Crystal	Space group	System	Theory	Remark	Result
Li3AuS2	Ibam	electrons	r²SCAN+SOC	-	thermoelectric power (TEP) at 600 K with doping of 1e+18 per cubic centimetre -533 μV K⁻¹; thermoelectric power (TEP) at 600 K with doping of 1e+19 per cubic centimetre -336 μV K⁻¹; thermoelectric power (TEP) at 600 K with doping of 1e+20 per cubic centimetre -155 μV K⁻¹; thermoelectric power (TEP) at 600 K with doping of 1e+21 per cubic centimetre -33 μV K⁻¹
SSeSnSr	Pmm2	CB electrons	r²SCAN+SOC	The undoped crystal's own electrons and holes change the coefficient by 10 μV/K or more up to 10¹⁸ per cm³ at 600 K and up to 10¹⁹ at 900 K, and the second set's often at heavier doping and lower temperature too. Those values, of which some even have their sign reversed, hang on the gap, and on giving electrons and holes the same relaxation time. r2SCAN usually makes a gap too narrow. HSE06 gives these bands a gap of 0.47 eV	thermoelectric power (TEP) at 600 K with doping of 1e+18 per cubic centimetre -218 μV K⁻¹; thermoelectric power (TEP) at 600 K with doping of 1e+19 per cubic centimetre -226 μV K⁻¹; thermoelectric power (TEP) at 600 K with doping of 1e+20 per cubic centimetre -97 μV K⁻¹
Bi3SbTe6	P21/m	holes in the valence band	HSE06+SOC	-	thermoelectric power (TEP) at 600 K with doping of 1e+19 per cubic centimetre 383 μV K⁻¹; thermoelectric power (TEP) at 600 K with doping of 1e+20 per cubic centimetre 221 μV K⁻¹; thermoelectric power (TEP) at 600 K with doping of 1e+21 per cubic centimetre 76 μV K⁻¹
lithium azide	C2/m	CB electrons	r²SCAN+SOC	-	thermoelectric power (TEP) at 600 K with doping of 1e+18 per cubic centimetre -723 μV K⁻¹; thermoelectric power (TEP) at 600 K with doping of 1e+19 per cubic centimetre -525 μV K⁻¹; thermoelectric power (TEP) at 600 K with doping of 1e+20 per cubic centimetre -332 μV K⁻¹; thermoelectric power (TEP) at 600 K with doping of 1e+21 per cubic centimetre -171 μV K⁻¹
tellurium dioxide	Fdd2	holes in the valence band	r²SCAN+SOC	-	thermoelectric power (TEP) at 600 K with doping of 1e+18 per cubic centimetre 796 μV K⁻¹; thermoelectric power (TEP) at 600 K with doping of 1e+19 per cubic centimetre 598 μV K⁻¹; thermoelectric power (TEP) at 600 K with doping of 1e+20 per cubic centimetre 400 μV K⁻¹; thermoelectric power (TEP) at 600 K with doping of 1e+21 per cubic centimetre 205 μV K⁻¹
SrAg2Ge2	I4/mmm	holes	r²SCAN+SOC	The undoped crystal's own electrons and holes change the coefficient by 10 μV/K or more up to 10²⁰ per cm³ at 300 K, up to 10²¹ at 600 K and up to 10²¹ at 900 K, and the second set's often at heavier doping and lower temperature too. Those values hang on the overlap, and on giving electrons and holes the same relaxation time. r2SCAN can close a real gap	thermoelectric power (TEP) at 600 K with doping of 1e+18 per cubic centimetre 3 μV K⁻¹; thermoelectric power (TEP) at 600 K with doping of 1e+19 per cubic centimetre 3 μV K⁻¹; thermoelectric power (TEP) at 600 K with doping of 1e+20 per cubic centimetre 3 μV K⁻¹; thermoelectric power (TEP) at 600 K with doping of 1e+21 per cubic centimetre 4 μV K⁻¹
Ga3O7SrY	Cmm2	CB electrons	HSE06+SOC	-	thermoelectric power (TEP) at 600 K with doping of 1e+18 per cubic centimetre -464 μV K⁻¹; thermoelectric power (TEP) at 600 K with doping of 1e+19 per cubic centimetre -270 μV K⁻¹; thermoelectric power (TEP) at 600 K with doping of 1e+20 per cubic centimetre -104 μV K⁻¹
sodium metaaluminate	Pna21	holes in the valence band	HSE06+SOC	-	thermoelectric power (TEP) at 600 K with doping of 1e+18 per cubic centimetre 830 μV K⁻¹; thermoelectric power (TEP) at 600 K with doping of 1e+19 per cubic centimetre 631 μV K⁻¹; thermoelectric power (TEP) at 600 K with doping of 1e+20 per cubic centimetre 433 μV K⁻¹; thermoelectric power (TEP) at 600 K with doping of 1e+21 per cubic centimetre 235 μV K⁻¹